At the r²SCAN+U level, CrO4W in P21/c shows a Curie point of 175 K, a mean-field ordering temperature of 246 K, a paramagnetic Curie–Weiss temperature of 165 K, a magnon energy bandwidth of 153 meV, a spin-wave stiffness coefficient of 114 meV Å² and a micromagnetic exchange stiffness of 2.8 pJ/m.
At the r²SCAN level, Sr2RuTaO6 in C2/m shows a Curie point of 268 K, a mean-field ordering temperature of 344 K, a paramagnetic Curie–Weiss temperature of 344 K and a magnon energy bandwidth of 274 meV.
According to r²SCAN, F10KRa4 in I4/m has a Curie point of 38 K, a mean-field ordering temperature of 59 K, a paramagnetic Curie–Weiss temperature of 59 K and a magnon energy bandwidth of 486 meV.
At the r²SCAN level, Cr3S4-type FeS4Ti2 shows a Curie point of 389 K, a mean-field ordering temperature of 503 K, a paramagnetic Curie–Weiss temperature of 503 K and a magnon energy bandwidth of 170 meV. Experimentally, it has a Curie temperature of 60.2 K.
According to r²SCAN, Cr2MgSe6Sn in R3 has a Curie point of 101 K, a mean-field ordering temperature of 145 K, a paramagnetic Curie–Weiss temperature of 144 K, a magnon energy bandwidth of 52 meV, a spin-wave stiffness coefficient of 87 meV Å² and a micromagnetic exchange stiffness of 0.94 pJ/m.
According to r²SCAN+U, CrF6Mo in R-3 has a Curie point of 31 K, a mean-field ordering temperature of 41 K, a paramagnetic Curie–Weiss temperature of -33 K and a magnon energy bandwidth of 7.6 meV.
According to r²SCAN+U+rVV10, HgI6Ti2 in C2/m has a Curie point of 9.1 K, a mean-field ordering temperature of 32 K, a paramagnetic Curie–Weiss temperature of 32 K and a magnon energy bandwidth of 29 meV.
According to r²SCAN, Cd2F8NaSr in Pmmm has a Curie point of 75 K, a mean-field ordering temperature of 129 K, a paramagnetic Curie–Weiss temperature of 129 K and a magnon energy bandwidth of 250 meV.
According to r²SCAN, HfVIrAl in F-43m has a Curie point of 612 K, a mean-field ordering temperature of 794 K, a paramagnetic Curie–Weiss temperature of 794 K, a magnon energy bandwidth of 235 meV, a spin-wave stiffness coefficient of 431 meV Å² and a micromagnetic exchange stiffness of 8.2 pJ/m.
At the r²SCAN level, Cr2S3 (chromic sulfide) in R-3c shows a Curie point of 242 K, a mean-field ordering temperature of 315 K, a paramagnetic Curie–Weiss temperature of 315 K, a magnon energy bandwidth of 98 meV, a spin-wave stiffness coefficient of 119 meV Å² and a micromagnetic exchange stiffness of 3.3 pJ/m. Experiment gives Cr2S3 (rhombohedral, R-3) a Curie temperature of 120 K and a Curie-Weiss temperature of -610 K (fitted over 245-940 K).
According to r²SCAN+U, Cr2LaO8Y in I-4m2 has a Curie point of 36 K, a mean-field ordering temperature of 58 K, a paramagnetic Curie–Weiss temperature of 57 K, a magnon energy bandwidth of 72 meV, a spin-wave stiffness coefficient of 68 meV Å² and a micromagnetic exchange stiffness of 0.32 pJ/m.
At the r²SCAN level, Ag3SnF8 in C222 shows a Curie point of 36 K, a mean-field ordering temperature of 47 K, a paramagnetic Curie–Weiss temperature of 47 K and a magnon energy bandwidth of 35 meV.